Task: estimate the PBEsol+D3(BJ) result for AgHg2InSe4 (space group Cm, No. 8) (remark: doubtful: it includes the strain energy of another functional's geometry).
Answer: formation energy -0.17 eV/atom

Task: estimate the r2SCAN+rVV10 result for Rb2KAsBr6 (space group Fm-3m, No. 225).
Answer: electrons per atom (filled shells, Rb 4p) 6.0, band centre from the valence band top (filled shells, Rb 4p) -10.01 eV, electrons per atom (filled shells, K 3p) 6.0, band centre from the valence band top (filled shells, K 3p) -12.18 eV, electrons per atom (filled shells, As 4s) 2.0 and band centre from the valence band top (filled shells, As 4s) -9.17 eV

Q: What does PET-OMat-S (machine-learned potential) give for Cd3Be2Se5 (space group Imm2)?
A: The formation energy is -0.64 eV/atom.

Task: estimate the DFT (LDA) result for spinel MgGa2O4 (remark: doubtful: it includes the strain energy of another functional's geometry).
Answer: formation energy -2.48 eV/atom

Q: What does r2SCAN+rVV10 give for Ti2InC (space group P63/mmc)?
A: The formation energy is -0.81 eV/atom.

Task: estimate the DFT-r2SCAN result for Ni2CoSe4 (space group Imma, No. 74).
Answer: unscreened plasma energy of free electrons 3.04 eV, least unscreened plasma energy over polarisations 2.98 eV, lowest plasmon 20.84 eV, plasmonic quality −ε1/ε2 at 633 nm 0.02, sunlight absorbed by an opaque piece 44 % and daylight through a 10 nm film 26 %

Task: estimate the DFT-r2SCAN result for the (010) face of Ag2Cu2TeO6 (space group C2/m, No. 12) (outermost layer AgCuO2, subsurface TeO2, from the bulk band edges).
Answer: surface electron affinity 4.53 eV

Q: What does DFT-r2SCAN give for CaAu3InAl (space group C2/c, No. 15)?
A: The states at Fermi level with spin-orbit coupling is 0.35 per eV per atom.